Within HSE06, ZrSe2S (P21/m) is found to have a calculated band gap of 1.28 eV. Within r²SCAN shifted to the HSE06 gap, SrAsH (P21/m) is found to have a calculated onset energy in excess of the band gap Eg of 1.02 eV, an absorption threshold for vertical transitions at α = 10 μm⁻¹ of 2.46 eV, an α_direct at λ = 589 nm of 0.27 per μm and an ideal solar conversion efficiency of a 0.5 micron thick PV cell without phonon-assisted absorption of 11.1 %.